Computed values

r2SCAN meta-GGA run on SnPb₂S₂Se in I4/mmm finished: conventional cell volume (Z = 2) = 322.3 Å³
r2SCAN meta-GGA run on NiZn₄ in I4/m finished: conventional cell volume (Z = 2) = 128.7 Å³
r2SCAN meta-GGA run on LuZrHgIn5 in P4/mmm finished: conventional cell volume (8 atoms) = 182.3 Å³
GGA-PBE run on TaNbP₂ in Pmm2 finished: conventional cell volume = 63.88 Å³, number of atoms in the cell = 4